RbCuHfSe3 (P21/m) by r²SCAN+rVV10 => band centre from the valence band top (filled shells, Se 4p) -3.32 eV